Simulation summary

[r2SCAN+rVV10] Cs2LiPS4 [Fddd, No. 70]: unit-cell volume (Z = 8) = 1870 Å³
[GGA-PBEsol] Fe5Si3 [I4/mcm, No. 140]: conventional cell volume (Z = 4) = 347.8 Å³
[r2SCAN+D3(BJ)] 2H-NbSe2 [P63/mmc, No. 194]: cell volume V = 133.7 Å³, number of atoms in the cell = 6
[PET-MAD-S 1.6 (machine-learned potential)] AgNaSe [P63/mmc, No. 194]: cell volume = 134.9 Å³, number of atoms in the cell = 6, volume per atom = 22.48 Å³
[r2SCAN+rVV10] Al2Bi3K3 [Cmcm, No. 63]: volume of the conventional unit cell = 1145 Å³, number of atoms in the cell = 32, volume per atom = 35.77 Å³
[r2SCANh] FeLi2O4Si [Pmn21, No. 31]: unit cell volume = 162.4 Å³, number of formula units Z = 2, volume per atom = 10.15 Å³
[r²SCAN] nitratine (NaNO3) [R-3c]: unit cell volume (hexagonal axes) = 361.1 Å³, number of formula units Z = 6
[r²SCAN] CCaN2 [P63/mmc, No. 194]: conventional cell volume = 116.6 Å³, number of formula units Z = 2
[MACE-MPA-0+D3(BJ) (machine-learned potential)] ordered Ta0.5Nb0.5VSe5 [Cm, No. 8]: volume of the conventional unit cell (28 atoms) = 751.1 Å³
[SevenNet-l3i5 (machine-learned potential)] CaO4Zn3 [Amm2, No. 38]: volume of the unit cell = 228.3 Å³, number of atoms in the cell = 16, volume per atom = 14.27 Å³
[MACE-MPA-0 (machine-learned potential)] CoAgCu5 [R3m]: volume of the unit cell (hexagonal axes) = 269.8 Å³, number of atoms in the cell = 21
[B3LYP] CNb2 [Pnma, No. 62]: unit cell volume = 171.1 Å³, number of atoms in the cell = 12, volume per atom = 14.26 Å³
[PET-OMat-S (machine-learned potential)] Al10TaW [P312, No. 149]: unit cell volume (12 atoms) = 190.0 Å³
[r²SCAN] Co2Tb2Tl [Cmmm, No. 65]: cell volume V (Z = 2) = 211.9 Å³
[optPBE-vdW] Cu2InRh [Cmmm, No. 65]: conventional cell volume (8 atoms) = 119.0 Å³, volume per atom = 14.88 Å³
[r2SCAN+U] CdHoMnO6Sc [P-1, No. 2]: cell volume = 223.4 Å³, number of formula units Z = 2
[r²SCAN] Cs2Mn3S4 [Ibam, No. 72]: cell volume = 954.7 Å³, number of atoms in the cell = 36
[GGA-PBEsol] Co6Ge6Mg [P6/mmm, No. 191]: cell volume V (13 atoms) = 165.4 Å³
[r2SCAN+D4] Sb5Te [C2/m, No. 12]: unit cell volume = 769.0 Å³, number of formula units Z = 4, volume per atom = 32.04 Å³
[r2SCAN+rVV10] Ag3Bi2Cs2Rb [R-3m, No. 166]: cell volume (hexagonal axes) = 879.1 Å³, number of formula units Z = 3, volume per atom = 36.63 Å³
[GGA-PBE] Al2As4CdSi [I-42m, No. 121]: cell volume V (Z = 2) = 384.3 Å³
[GGA-PBEsol] AlF8ScTl2 [I4/mmm, No. 139]: unit cell volume (24 atoms) = 375.1 Å³
[optB88-vdW] full-Heusler AuBa2Sb: volume of the unit cell = 577.9 Å³, number of atoms in the cell = 16
[r2SCAN+rVV10] Cu5Ni4Sn3 [P3m1, No. 156]: unit cell volume (12 atoms) = 157.6 Å³